{"formula": "V4KO10", "sg": "Cmcm", "xc": "r2SCAN+U", "E_above_hull [meV per atom]": 4, "density of states at the Fermi level [per eV per atom]": 0.14, "γ_bare [mJ/(mol K²)]": 4.8, "theoretical density [g/cc]": 3.36}
{"formula": "C40 NbSi2", "sg": "P6222", "xc": "r2SCAN, quasi-harmonic to first order, at constant pressure, with the electrons' part, if any", "Cp(300 K) from r2SCAN [J/(mol K)]": 66.0, "measured": "heat capacity = 15.443 cal/(mol K) (298 K)"}
{"formula": "NiCo4Ir3", "sg": "P4mm", "xc": "PBEsol+DMFT", "Sommerfeld coefficient γ [mJ/(mol K²)]": 72.408}
{"formula": "a-Sb5Se48Te47", "xc": "r2SCAN+rVV10", "remark": "a learned potential made the glass", "vibrational entropy at 300 K [k_B per atom]": 5.80, "zero-point energy (ZPE) [meV per atom]": 19.5}